First-principles data

1. Mn3O2(BO3) [Pbam]: r2SCAN+U total magnetic moment 0.00 μB/formula unit
2. ZrRuZn4 [Cmcm]: r²SCAN total magnetic moment 0.00 μB/formula unit
3. ScTi2Mo [P4/mmm]: r²SCAN total magnetic moment 1.46 μB/formula unit
4. In2GeO2 [P21]: r²SCAN total magnetic moment 0.00 μB/formula unit
5. KHg4In6 [P4/mmm]: GGA-PBE total magnetic moment 0.00 μB/formula unit
6. ScTaO4 [Cmmm]: r²SCAN total magnetic moment 0.00 μB/formula unit
7. RuPt2 [Immm]: r²SCAN total magnetic moment 1.4 μB/formula unit
8. MoMn4 [I4/m]: r²SCAN (remark: doubtful; another spin order may be lower) total magnetic moment 12.45 μB/formula unit
9. Fe2Pd [Cmcm]: r²SCAN total magnetic moment 6.37 μB/formula unit
10. CsTlCd2Br6 [Fm-3m]: HSEsol total magnetic moment 0.00 μB/formula unit
11. GdNi4Au [F-43m]: r²SCAN total magnetic moment 5.6 μB/formula unit
12. MnNbO4 [P-1]: r²SCAN total magnetic moment 0.00 μB/formula unit
13. NpN [Fm-3m]: r²SCAN (remark: another spin order may be lower) total magnetic moment 3.67 μB/formula unit
14. kagome CsTi3Bi5: optB88-vdW total magnetic moment 0.00 μB/formula unit
15. MgIrCu [Imma]: r²SCAN total magnetic moment 0.31 μB/formula unit
16. SiTe2 [R-3m]: r2SCAN+D4 total magnetic moment 0.00 μB/formula unit
17. MnPdAu [I4mm]: GGA-PBE total magnetic moment 0.00 μB/formula unit
18. Ti16N15 [P4/mmm]: r²SCAN total magnetic moment 0.00 μB/formula unit
19. ordered inverse spinel Mg2MnO4: r2SCANh (remark: the magnetic order is undecided) total magnetic moment 0.00 μB/formula unit
20. CsTcH8 [P21]: r²SCAN total magnetic moment 0.00 μB/formula unit
21. Sr4PtO6 [R-3c]: r2SCAN+rVV10 total magnetic moment 0.00 μB/formula unit
22. ReNi2Pd2Cu3 [P4mm]: GGA-PBEsol (remark: another spin order may be lower) total magnetic moment 1.51 μB/formula unit
23. Cr2MnRu [P4mm]: r²SCAN total magnetic moment 3.07 μB/formula unit
24. Mn2RuC6As6 [P-31m]: GGA-PBEsol (remark: another spin order may be lower) total magnetic moment 9.99 μB/formula unit